DFT results

anatase TiO2 in I41/amd
functional: DFT-HSE06
computed bandgap: 3.7 eV
experiment: band gap = 3.2 eV (anatase)

FePd9Sb2 in P4/mmm
functional: r2SCAN + spin-orbit coupling
anisotropy constant K: -0.16 MJ/m³
anisotropy energy E_ani: -0.18 meV per magnetic atom
spin magnetization μ₀M: 0.28 T

NaAcCu2Sb2 in P-3m1
functional: DFT-HSE06
computed bandgap: 0.0 eV

SrVHO2 in P4/mmm
functional: DFT-r2SCAN
one-dimensional rms displacement of Sr atoms at 298 K: 0.076 Å
one-dimensional rms displacement of V atoms at 298 K: 0.057 Å
one-dimensional rms displacement of O atoms at 298 K: 0.078 Å
one-dimensional rms displacement of H atoms at 298 K: 0.148 Å

NaPu2F9 in Cc
functional: r2SCAN+U
mean Bader atomic volume of sodium: 9.1 Å3
mean Bader atomic volume of plutonium: 14.2 Å3
mean Bader atomic volume of fluorine: 13.7 Å3

CsThBr5 in C2/c
functional: r2SCAN+rVV10
V/N: 38 A^3/atom

KGe2V3O9 in P63/mmc
functional: r2SCAN+U
first moment of the normalized potassium partial phonon density of states: 110 cm-1
first moment of the normalized germanium partial phonon density of states: 302 cm-1
first moment of the normalized vanadium partial phonon density of states: 291 cm-1
first moment of the normalized oxygen partial phonon density of states: 463 cm-1

Co3MnO8 in R-3m
functional: r2SCAN+U+rVV10
Weiss constant θ: -11 K

TiSi3O8 in P2/m, +1.5% biaxial strain in the (001) plane
functional: PBE0
computed lowest direct band-gap energy E_dir: 3.599 eV

Sc3TaPt12 in P4/mmm
functional: DFT-r2SCAN
K0: 232 GPa

Nb2W3Mo4 in P-3m1, (01-12) slab
functional: DFT-r2SCAN
surface energy per unit area: 3.6 J/m2

Nb3Ag2 in I4/mmm
functional: MACE-MPA-0 (machine-learned potential)
remark: without LO-TO splitting
maximum zone-center phonon frequency (no LO-TO splitting): 187 cm-1

ZrCuZnSn in Pmmm
functional: DFT-r2SCAN
interband imaginary permittivity ε″ at 0.5 eV: 19
interband imaginary permittivity ε″ at 0.75 eV: 20
interband imaginary permittivity ε″ at 1 eV: 21
interband imaginary permittivity ε″ at 1.25 eV: 18
interband imaginary permittivity ε″ at 1.5 eV: 16
interband imaginary permittivity ε″ at 2 eV: 16

CoNi3GeSi3 in Pmm2, Ag_Ni (10-fold site), 1 in 12
functional: BEEF-vdW
density of electronic states g(E) within roughly 0.4 eV on either side of the Fermi level: 0.241 states/eV per atom

CaZn3Ge in P4mm
functional: DFT-PBEsol
remark: without LO-TO splitting
maximum zone-center phonon frequency (no LO-TO splitting): 228 cm-1

Ti6C3N2 in C2/m
functional: DFT-r2SCAN
K0: 228 GPa

Ag2SnSe2 in C2/c
functional: r2SCAN+rVV10
Vzz at the Ag nucleus: 11.9 ×10²¹ V/m²
EFG asymmetry parameter η at the Ag site: 0.79
Vzz at the Sn nucleus: -9.74 ×10²¹ V/m²
EFG asymmetry parameter η at the Sn site: 0.59

HfMoN2 in P4/mmm
functional: MGGAC
density of electronic states g(E) within roughly 0.2 eV on either side of the Fermi level: 0.601 states/eV per atom
Fermi velocity averaged over the Fermi surface: 4.879 10⁵ m/s

SrLaAgSe3 in Pnma
functional: DFT-HSE06
computed bandgap: 2.3 eV

SrCaCuGa in Amm2
functional: PET-OMat-S (machine-learned potential)
lowest ω_opt(Γ) (< 0 if imaginary): 86.21 cm-1

GaAs(001)/HfN interface
functional: r2SCAN with HSE06 band edges
remark: this method failed a lab check: a barrier's change between two contacts on one III–V crystal; this method failed a lab check: a barrier's change between two nitrides or other such compounds on Si or Ge
n-SBH: 0.946 eV
p-SBH: 0.280 eV

Th3Ga2 in P4/mbm
functional: DFT-r2SCAN
bulk modulus B: 70.7 GPa

SrCuAu2 in R-3m
functional: DFT-r2SCAN
Re(ε) at 633 nm: -9.3
ε″(633 nm): 9.0

Nb5As4 in I4/m
functional: DFT-r2SCAN
Nb 4d PDOS at EF (states/eV/Nb atom): 0.48
As 4s PDOS at EF (states/eV/As atom): 0.009
As 4p PDOS at EF (states/eV/As atom): 0.13

NiAgIn4 in P4/nbm, 1 + 1 superlattice
functional: LAK
density of electronic states g(E) within roughly 0.4 eV on either side of the Fermi level: 0.452 states/eV per atom

Rb2LiAgThO4 in Cm
functional: PBEsol0+SOC
lowest ω_opt(Γ) (< 0 if imaginary): 60.20 cm-1

P42/mnm ZnF2(100)/P4/nmm LaOBr(001) interface
functional: r2SCAN+rVV10
ideal work of separation (W_sep): 0.353 J/m2
shortest film–substrate distance: 2.35 Å
interface dipole potential: 0.368 eV

Be2SnSiP4 in I-4, +3% biaxial strain in the (001) plane, other dimensions held
functional: M06-SX
computed bandgap: 1.9 eV

ZnCo2Ga in Fm-3m
functional: DFT-HSE06
heat of formation: 0.1 eV atom⁻¹

LiAgSe in P63/mmc
functional: BEEF-vdW
V/N: 20 A^3/atom

NiAl14 in P42/mnm
functional: DFT-r2SCAN
ħω_p: 6.14 eV
√⟨v_F²⟩: 7.77 ×10⁵ m/s
ρ0λ product: 10.7 ×10⁻¹⁶ Ω m²
lowest Drude plasma frequency: 6.03 eV
largest principal plasma frequency: 6.37 eV
ρλ product along the best axis: 10.0 ×10⁻¹⁶ Ω m²

Y3AgAl3Ge2 in P-62m
functional: DFT-r2SCAN
mean imaginary part of the interband dielectric function from 800 to 2500 nm: 29